## MoSSe (P6_3mc)
PBE+D3(BJ) results
unit cell volume: 110.5 Å³
number of atoms in the cell: 6
volume per atom: 18.41 Å³

## LaY2Mg3Rh2Pt (Amm2)
DFT (r2SCAN) results
unit cell volume (Z = 2): 385.9 Å³

## zirconium(IV) silicate (P-42_1m)
DFT-LDA results
unit cell volume: 119.0 Å³
number of formula units Z: 2

## AgPt3Au2 (C2)
DFT (PBEsol) results
unit cell volume (12 atoms): 190.4 Å³

## CsNaCdSe2 (I-4m2)
DFT (PBEsol) results
unit cell volume (10 atoms): 297.1 Å³
volume per atom: 29.71 Å³

## NbWCN (I41md)
DFT (PBEsol) results
unit cell volume: 167.8 Å³
number of atoms in the cell: 16

## RbPt(PO4)2 (P-3)
DFT (r2SCAN) results
unit cell volume (12 atoms): 172.0 Å³
volume per atom: 14.33 Å³

## CrPb4 (Im-3m)
DFT-LDA results
remark: not the ground state
unit cell volume (10 atoms): 265.8 Å³